{"formula": "CaLaMgSbO6", "sg": "Pc", "case": "no spin", "xc": "r2SCAN meta-GGA", "density [g/cm³]": 5.68, "cohesive energy [eV/atom]": 5.58}
{"formula": "ordered LiAl0.5Ga0.5Se2", "sg": "I-4, #82", "xc": "HSE06 hybrid DFT", "density [g/cm³]": 3.802, "mean distance to the nearest neighbour [Å]": 2.436, "lattice constant a [Å]": 5.868, "lattice constant c [Å]": 10.82, "mean distance from the Li site to its 4 nearest neighbours [Å]": 2.551}
{"formula": "BiMg3Sb", "sg": "P3m1, #156", "xc": "r2SCAN meta-GGA", "density [g/cm³]": 4.96, "energy above competing phases [meV/atom]": 16, "cohesive energy [eV/atom]": 2.40}
{"formula": "Al9Fe3Y", "sg": "C2/m, #12", "xc": "r2SCAN meta-GGA", "density [g/cm³]": 4.24, "energy above competing phases [meV/atom]": -3, "cohesive energy [eV/atom]": 4.22, "states at Fermi level [per eV per atom]": 0.33}
{"formula": "ordered ZnSnSb0.5P1.5", "sg": "C2, #5", "xc": "r2SCAN+rVV10", "density [g/cm³]": 4.98, "energy above competing phases [meV/atom]": 32, "cohesive energy [eV/atom]": 3.14}
{"formula": "Cs3RbPb5Po(CO3)4F4", "sg": "R3m", "xc": "r2SCAN meta-GGA", "density [g/cm³]": 5.87, "energy above competing phases [meV/atom]": 18, "cohesive energy [eV/atom]": 4.69}
{"formula": "CuY2CsTeSe3", "sg": "Cmcm, #63", "xc": "r2SCAN+rVV10", "density [g/cm³]": 5.42, "energy above competing phases [meV/atom]": 8, "cohesive energy [eV/atom]": 4.71}
{"formula": "ordered CuIn0.5Al0.5S2", "sg": "I-4, #82", "xc": "r2SCAN+rVV10", "density [g/cm³]": 4.23, "energy above competing phases [meV/atom]": 5, "cohesive energy [eV/atom]": 4.16}